First-principles data

r2SCAN with spin–orbit coupling gives the V-Rh-Pt compound VRh2Pt6 [No. 12] a magnetic anisotropy ΔE of 0.094 meV per magnetic atom and a spin contribution to the magnetization of 0.11 T.

r2SCAN with spin–orbit coupling predicts that CrP2S6 [No. 146] has a magnetic anisotropy ΔE of -0.0025 meV per magnetic atom and a spin contribution to the magnetization of 0.13 T.

r2SCAN with spin–orbit coupling gives the nickel iron sulfide Ni4FeS4 [No. 121] a magnetic anisotropy ΔE of -0.059 meV per magnetic atom.

r2SCAN with spin–orbit coupling gives the Ir-Mn-Al compound Ir2MnAl [No. 123] a magnetic anisotropy ΔE of 0.73 meV per magnetic atom.